CaAlSiH in #156 was studied in r²SCAN+rVV10, where its unit cell volume equals 69.11 Å³, its number of formula units Z equals 1 and its volume per atom equals 17.28 Å³.
Ni2Cu2Sn3 in Amm2 was studied in hybrid DFT (HSE06), where its volume of the unit cell (Z = 2) equals 237.5 Å³.
MnWO₄ in #109 was studied in r²SCAN+U, where its conventional cell volume (24 atoms) equals 280.6 Å³ and its volume per atom equals 11.69 Å³.
V₅Ge in #65 was studied in DFT (r2SCAN), where its unit-cell volume (Z = 2) equals 160.3 Å³ and its volume per atom equals 13.35 Å³.
Within MEAM (force field), FeCo₂Ni₄ in #8 is found to have a volume of the conventional unit cell (14 atoms) of 155.7 Å³.
Within DFT-PBEsol, HfTaW in Imma is found to have a unit cell volume (Z = 4) of 223.0 Å³.
Within DFT-PBEsol, MnFeIn in Pnma is found to have a cell volume V (12 atoms) of 177.2 Å³ and a volume per atom of 14.76 Å³.
Cs₂NaCr₃F₁₂ in #166 was studied in PBE+U, where its unit cell volume (hexagonal axes, Z = 3) equals 916.4 Å³ and its volume per atom equals 16.97 Å³.
LiTlSn₂Br₆ in #146 was studied in r²SCAN+rVV10, where its volume of the unit cell (hexagonal axes, 30 atoms) equals 980.1 Å³.
LuGaGeO₅ in #55 was studied in DFT (r2SCAN), where its volume of the unit cell equals 341.8 Å³ and its number of atoms in the cell equals 32.
Within vdW-DF3-opt2, CrRh in Pmma is found to have a unit cell volume (4 atoms) of 50.44 Å³ and a volume per atom of 12.61 Å³.
Within DFT (r2SCAN), Zr₄Ta₄SiGe₃ in #38 is found to have a cell volume V of 444.3 Å³ and a number of formula units Z of 2.
Cr₃W₂ in #12 was studied in DFT-PBEsol, where its cell volume V (Z = 4) equals 262.3 Å³.
Y3TcO7 in C2221 was studied in DFT (r2SCAN), where its unit cell volume (44 atoms) equals 577.3 Å³ and its volume per atom equals 13.12 Å³.
TiCrN2 in P4/mmm was studied in PET-OMat-S (machine-learned potential), where its unit cell volume (4 atoms) equals 36.96 Å³.
Within DFT (r2SCAN), Sr2Ge3Al in P-6m2 is found to have a unit-cell volume (6 atoms) of 152.8 Å³ and a volume per atom of 25.46 Å³.
Within DFT-PBEsol, SrHfO₃ in #63 is found to have a volume of the conventional unit cell (Z = 4) of 265.6 Å³.
GeSi11C12 in Pm was studied in DFT (r2SCAN), where its unit cell volume equals 251.0 Å³, its number of formula units Z equals 1 and its volume per atom equals 10.46 Å³.
Within DFT (r2SCAN), Ca₂₅NiS₂₄ in #71 is found to have a cell volume V of 2305 Å³ and a number of atoms in the cell of 100.
Within DFT (LDA), SnSi3 in P3m1 is found to have a unit cell volume of 90.21 Å³ and a number of formula units Z of 1.
Within DFT-PBEsol, SiGe₃C₄ in #215 is found to have a cell volume of 91.84 Å³, a number of formula units Z of 1 and a volume per atom of 11.48 Å³.
In3GaAl2As6 in Pm was studied in DFT-PBEsol, where its volume of the unit cell equals 304.8 Å³ and its number of formula units Z equals 1.
MgAgAs-type TiPtGe was studied in DFT (LDA), where its volume of the conventional unit cell (12 atoms) equals 202.4 Å³ and its volume per atom equals 16.87 Å³.
Within DFT (LDA), chalcopyrite CuTlTe₂ is found to have a conventional cell volume of 484.1 Å³ and a number of atoms in the cell of 16.